orthorhombic NiSiTm in Pnma by PBE (remark: 4f moments left out) → total magnetic moment 0.00 μB/formula unit
rhombohedral GaPtSi in R-3m by r²SCAN → net moment 0.00 μB/formula unit
orthorhombic Ca2Sb2Zn in Ibam by PBE → total spin moment per formula unit 0.00 μB
tetragonal O4TaV in I41md by r²SCAN → magnetic moment 2.00 μB/formula unit
monoclinic Al4Mn3Si2 in C2 by PBE → magnetic moment 1.00 μB/formula unit
cubic CoMo2 in Fm-3m by PBEsol (remark: not the ground state; doubtful) → total magnetic moment 0.00 μB/formula unit
Ac3Au2Si2 in Immm by r²SCAN → total magnetic moment per formula unit 0.00 μB
tetragonal CdGaMn2 in P4/mmm by r²SCAN (remark: another spin order may be lower) → total magnetic moment 7.61 μB per formula unit
hexagonal C3CuHfN6Na in P63 by r²SCANh → total spin moment per formula unit 0.00 μB
rhombohedral MgO2V in R-3m by HSE06 → magnetic moment per formula unit 0.00 μB
ScTiCo2 in Fm-3m by r²SCAN → net magnetic moment 1.06 μB per formula unit
rhombohedral CGaTi6 in R-3 by r²SCAN (remark: the magnetic order is undecided) → net moment 1.06 μB/formula unit